Simulation summary

crystal, symmetry, functional, remark, result
Ru2CoAl2, "I4/mmm, No. 139", PBEsol, another spin order may be lower, magnetic moment per formula unit 2.64 μB
TlRe3Se4Cl2, "P-1, No. 2", r2SCAN+rVV10, -, total magnetic moment per formula unit 0.00 μB
CdAs2O6, "P-31m, No. 162", r²SCAN, -, total magnetic moment 0.00 μB per formula unit
layered LiCoO2, -, r2SCAN+U, -, magnetic moment 0.00 μB/formula unit
1T-Nb2CS2, "P-3m1, No. 164", r2SCAN+rVV10, -, M_tot per f.u. 0.00 μ_B
Mn4FeNi3, "Pmmm, No. 47", PBEsol, another spin order may be lower, net moment per formula unit 16.41 μB
Mo5N4, "P3m1, No. 156", r²SCAN, -, magnetic moment per formula unit 0.00 μB
Sc16W15N48Te, R3, r2SCANh, -, total spin moment per formula unit 0.00 μB
NiCo7Sn11Sb2Te11, P-1, r²SCAN, -, net magnetic moment 0.00 μB/formula unit
V4FeNi5, "P4/mmm, No. 123", r²SCAN, -, total magnetic moment 0.00 μB per formula unit
TaNbMnB4, Imm2, r²SCAN, -, total magnetic moment per formula unit 2.54 μB
Rb2KCdF6, "P-1, No. 2", r²SCAN, -, total spin moment per formula unit 1.0 μB
SmBiMoO5, "P-1, No. 2", r2SCAN+rVV10, 4f moments left out, net magnetic moment 0.07 μB per formula unit
AlSe, "P63/mmc, No. 194", r2SCAN+rVV10, -, net magnetic moment 0.00 μB per formula unit
Hf2Ta2O9, "P2/c, No. 13", r²SCAN, -, magnetic moment per formula unit 0.00 μB
SrC2-II, -, r²SCAN, -, net moment per formula unit 0.00 μB
Fe13Co3, P4/mmm, r²SCAN, -, magnetic moment per formula unit 39.69 μB
NiPt3, "P-1, No. 2", r²SCAN, -, net magnetic moment 0.00 μB per formula unit
Ni3Al2Te, "R-3m, No. 166", r²SCAN, -, total spin moment per formula unit 0.00 μB
Hf3Pb, "I4/mmm, No. 139", r²SCAN, -, net magnetic moment 0.00 μB per formula unit
Pt3Ni4, "R3, No. 146", r2SCAN+rVV10, -, magnetic moment 4.44 μB per formula unit
Th3Pd2Ge4, "C2/m, No. 12", r²SCAN, -, magnetic moment 0.00 μB per formula unit
Na8Pd3As, "R-3m, No. 166", r²SCAN, -, magnetic moment per formula unit 0.00 μB
ZnBe3Te4, P3m1, r2SCAN+rVV10, -, total spin moment per formula unit 0.00 μB